First-principles data

crystal, space group, functional, result
CuAl2CrTi2S8, "Cm, monoclinic", r2SCAN meta-GGA, rigidity modulus 46.1 GPa; modulus of elasticity in tension 119 GPa; transverse contraction ratio 0.29; density ρ 3.45 g cm⁻³; bulk modulus of elasticity 95.5 GPa; AU 0.24
La3ScSb2, "Immm, orthorhombic", r²SCAN+rVV10, rigidity modulus 27.4 GPa; modulus of elasticity in tension 70.7 GPa; transverse contraction ratio 0.29; density ρ 6.33 g cm⁻³; bulk modulus of elasticity 53.8 GPa; AU 0.65
Cu2SnSeS2, "Cmc2_1, orthorhombic", r2SCAN meta-GGA, rigidity modulus 27.4 GPa; modulus of elasticity in tension 72.5 GPa; transverse contraction ratio 0.33; density ρ 5.12 g cm⁻³; bulk modulus of elasticity 69.1 GPa; AU 0.31
C4H4N4Cl2, "P2_1/c, monoclinic", r²SCAN+rVV10, rigidity modulus 6.8 GPa; modulus of elasticity in tension 17.8 GPa; transverse contraction ratio 0.31; density ρ 1.87 g cm⁻³; bulk modulus of elasticity 14.4 GPa; AU 6.7
Li5Ni3N3, "P-62m, hexagonal", r2SCAN meta-GGA, rigidity modulus 50.8 GPa; modulus of elasticity in tension 127 GPa; transverse contraction ratio 0.25; density ρ 3.36 g cm⁻³; bulk modulus of elasticity 57.3 GPa; AU 5.1
ZrTc2, "P6_3/mmc, hexagonal", r2SCAN meta-GGA, rigidity modulus 33.8 GPa; modulus of elasticity in tension 96.8 GPa; transverse contraction ratio 0.43; density ρ 9.34 g cm⁻³; bulk modulus of elasticity 228 GPa; AU 0.51
YSc2Al, "Immm, orthorhombic", r2SCAN meta-GGA, rigidity modulus 41.6 GPa; modulus of elasticity in tension 101 GPa; transverse contraction ratio 0.22; density ρ 3.51 g cm⁻³; bulk modulus of elasticity 60.7 GPa; AU 0.88
TaW2B4, "Immm, orthorhombic", r2SCAN meta-GGA, rigidity modulus 219 GPa; modulus of elasticity in tension 543 GPa; transverse contraction ratio 0.24; density ρ 14.3 g cm⁻³; bulk modulus of elasticity 345 GPa; AU 0.19
TiIr4Zn2Ge, P4/mmm, r2SCAN meta-GGA, rigidity modulus 54.0 GPa; modulus of elasticity in tension 151 GPa; transverse contraction ratio 0.40; density ρ 15.3 g cm⁻³; bulk modulus of elasticity 238 GPa; AU 15
SrAu2Zn2In, "P-3m1, trigonal", r2SCAN meta-GGA, rigidity modulus 28.8 GPa; modulus of elasticity in tension 75.8 GPa; transverse contraction ratio 0.32; density ρ 9.31 g cm⁻³; bulk modulus of elasticity 64.6 GPa; AU 0.45
Y8CN3, "R-3m, rhombohedral", r2SCAN meta-GGA, rigidity modulus 28 GPa; modulus of elasticity in tension 74 GPa
AlGeO2, "R-3m, rhombohedral", r2SCAN meta-GGA, rigidity modulus 97 GPa; modulus of elasticity in tension 242 GPa
ScRhGaAl4, "P4/mmm, tetragonal", r2SCAN meta-GGA, rigidity modulus 70.0 GPa; modulus of elasticity in tension 173 GPa; transverse contraction ratio 0.24; density ρ 4.61 g cm⁻³; bulk modulus of elasticity 109 GPa; AU 0.21
Rh6In2Sn3B2, P-62m, r2SCAN meta-GGA, rigidity modulus 75.7 GPa; modulus of elasticity in tension 196 GPa; transverse contraction ratio 0.29; density ρ 9.64 g cm⁻³; bulk modulus of elasticity 159 GPa; AU 0.25
T′-phase Sm2CuO4, -, r2SCAN meta-GGA, rigidity modulus 70.4 GPa; modulus of elasticity in tension 184 GPa; transverse contraction ratio 0.30; density ρ 7.77 g cm⁻³; bulk modulus of elasticity 154 GPa; AU 1.5
Ru5CuAl6, Immm, r2SCAN meta-GGA, rigidity modulus 115 GPa; modulus of elasticity in tension 290 GPa; transverse contraction ratio 0.26; density ρ 7.66 g cm⁻³; bulk modulus of elasticity 204 GPa; AU 0.07